Simulation summary

α-Ga₂O₃ by G0W0 from r2SCAN -> smallest direct quasiparticle gap from G0W0 on top of r2SCAN 5.51 eV, smallest vertical gap minus band gap by single-shot GW on r2SCAN orbitals 0.27 eV; vs observed: smallest direct gap = 5.32 eV (corundum)
RaGeSi5N8 (Cm), start: r²SCAN by G0W0 from r2SCAN -> smallest direct quasiparticle gap from G0W0 on top of r2SCAN 5.57 eV, smallest vertical gap minus band gap by single-shot GW on r2SCAN orbitals 0.23 eV
AgHBrF (Cmc21), start: r²SCAN by G0W0 from r2SCAN -> smallest direct quasiparticle gap from G0W0 on top of r2SCAN 3.69 eV, smallest vertical gap minus band gap by single-shot GW on r2SCAN orbitals 0.00 eV
Si₂O₃NH (R3m, no. 160), start: r²SCAN by G0W0 from r2SCAN -> smallest direct quasiparticle gap from G0W0 on top of r2SCAN 8.63 eV, smallest vertical gap minus band gap by single-shot GW on r2SCAN orbitals 0.25 eV